Q: What does r2SCAN, averaged at 300 K give for Sr6Si2NH (space group C2/m, No. 12)?
A: The mean hole mass is 0.41 mₑ.

Q: What does r2SCAN meta-GGA give for Sn9Cu8NiMg9 (space group P31m, No. 157)?
A: The density is 5.84 g/cm³, the energy above competing phases is 1 meV/atom, the cohesive energy is 3.18 eV/atom and the states at Fermi level is 0.36 per eV per atom.

Q: What does r2SCAN meta-GGA give for ZnLi2Se2 (space group R3m, No. 160)?
A: The density is 3.89 g/cm³, the energy above competing phases is 18 meV/atom and the cohesive energy is 3.12 eV/atom.

Task: estimate the r2SCAN+rVV10 result for CaLiCl3 (space group R-3c, No. 167).
Answer: volume 24.7 Å³ per atom